Calculated properties

At the r2SCAN meta-GGA level, Ti9ZnGa2 (P4/mmm) shows a volume dependence of the magnetic moment, ∂ln m/∂ln V of 4.09 and a K of 111 GPa.
According to r2SCAN meta-GGA, a (210)-oriented surface of FeB-type NdPt (Pt-terminated, with Nd beneath) has an electron work function of 3.2 eV.
At the r2SCAN meta-GGA level, Y3PS6 (Cmc21) shows a computed band-gap energy of 1.9 eV.
According to GGA-PBEsol, MnCu14Ge (P4/mmm) has a density of states within about 0.4 eV of the Fermi energy of 0.382 states/eV per atom, a spin polarization near the Fermi level of -16.68 %, a G_VRH of 50.22 GPa, a Hill-averaged Young's modulus of 136.3 GPa, an elastic constant C11 of 246.5 GPa and an elastic constant C12 of 85.92 GPa.
At the MACE-MPA-0 (machine-learned potential) level, EuNi4Sb2 (P42/mnm) shows a V/N of 17 Å³ per atom.
According to r2SCAN+SOC, MgNiPd2 (P4/mmm) has a m_orb(Ni) for M ∥ c of 0.042 μ_B and an orbital contribution to the Ni magnetic moment with spins oriented along the a axis of 0.087 μ_B.
At the r2SCAN+SOC level, mobile holes (h⁺) in LaOS (Cmce) shows a thermoelectric power at 900 K and a carrier density of 1e+18 cm⁻³ of 656 μV K⁻¹, a thermoelectric power at 900 K and a carrier density of 1e+19 cm⁻³ of 458 μV K⁻¹, a thermoelectric power at 900 K and a carrier density of 1e+20 cm⁻³ of 260 μV K⁻¹ and a thermoelectric power at 900 K and a carrier density of 1e+21 cm⁻³ of 75 μV K⁻¹.
According to HSE06 hybrid DFT, a complex of a La atom occupying a Zr lattice site and a N atom occupying an O lattice site (La(Zr)–N(O)) in zircon (ZrSiO4) has a metastable transition level ε(2+/+) measured from the VBM of 1.20 eV and a metastable transition level ε(2+/+) measured down from the CBM of 5.26 eV.